Calculated properties

CdInI₃ (space group C2/m) was studied in r2SCAN+rVV10, where its calculated least direct gap with spin-orbit coupling equals 2.29 eV.
Within r2SCAN+rVV10, AuIrBr4 (space group C2/c) is found to have a calculated least direct gap with spin-orbit coupling of 2.05 eV.
Within r2SCAN+rVV10, TlSnBr₂F (space group P2₁/m) is found to have a calculated least direct gap with spin-orbit coupling of 2.79 eV.
C₁₀H₂₀I₂Si₂ (space group P1̄) was studied in r2SCAN+rVV10, where its calculated least direct gap with spin-orbit coupling equals 2.66 eV.
Within r2SCAN+rVV10, C₁₃H₁₄Cl₂N₂Pb (space group P2₁/m) is found to have a calculated least direct gap with spin-orbit coupling of 3.28 eV.
Within r2SCAN+rVV10, RbKCa₂Sb₂ (space group P4mm) is found to have a calculated least direct gap with spin-orbit coupling of 1.94 eV.
Cs₂ZnOs(CN)₆ (space group Fm3̄m) was studied in DFT-r2SCAN, where its calculated least direct gap with spin-orbit coupling equals 4.65 eV.
Cs₃TlF₆ (space group I4/mmm) was studied in DFT-r2SCAN, where its calculated least direct gap with spin-orbit coupling equals 4.65 eV.